Simulation summary

r²SCAN+rVV10 run on orthorhombic BiPd2Ba2 (Immm) finished: CIELAB lightness L* = 70, a* = 1, b* (CIELAB color) = 2, chroma in the CIE L*a*b* colour space = 2
r2SCAN run on cubic GaTa6Si (Pm-3) finished: E_f = -0.20 eV atom⁻¹